r²SCAN + spin-orbit coupling gives monoclinic Cr2TiS4 in C2/m, no. 12 a μ₀M_spin of 0.75 T.
r²SCAN + spin-orbit coupling gives orthorhombic Ni6Pd5Pt in Immm, no. 71 a μ₀M_spin of 0.56 T.
r²SCAN + spin-orbit coupling gives rhombohedral Sc2Co3Cu in R-3m, no. 166 a μ₀M_spin of 0.46 T.
r²SCAN + spin-orbit coupling gives cubic V3Co20B6 in Fm-3m, no. 225 a μ₀M_spin of 0.90 T.
r²SCAN + spin-orbit coupling predicts that CaCu5-type ThNi5 has a μ₀M_spin of 0.19 T.
r²SCAN + spin-orbit coupling gives hexagonal LaYCo8B2 in P6/mmm, no. 191 a μ₀M_spin of 0.67 T.
r²SCAN + spin-orbit coupling gives alpha-Co3Sn2 a μ₀M_spin of 0.64 T.
r²SCAN + spin-orbit coupling gives tetragonal Sc2NbMn5B2 in P4/mbm, no. 127 a μ₀M_spin of 0.88 T.
r²SCAN + spin-orbit coupling gives tetragonal VMn3Ir12 in P4/mmm, no. 123 a μ₀M_spin of 0.15 T.
r²SCAN + spin-orbit coupling gives Cu2ScCrO4 in P-3m1 a μ₀M_spin of 0.37 T.
r²SCAN + spin-orbit coupling predicts that cubic CrMnPtGa in F-43m, no. 216 has a μ₀M_spin of 0.20 T.
r²SCAN + spin-orbit coupling predicts that C14 Laves phase LuRu2 has a μ₀M_spin of 0.06 T.
r²SCAN + spin-orbit coupling predicts that monoclinic Fe2Ni6Pt in C2/m, no. 12 has a μ₀M_spin of 1.22 T.
r²SCAN + spin-orbit coupling gives monoclinic ordered VSe1.5S0.5 in Pm, no. 6 a μ₀M_spin of 0.22 T.
r²SCAN + spin-orbit coupling predicts that tetragonal Fe5Zn2Al in I4/mmm, no. 139 has a μ₀M_spin of 1.48 T.
r²SCAN + spin-orbit coupling gives rhombohedral NiPt2Ag in R3m, no. 160 a μ₀M_spin of 0.26 T.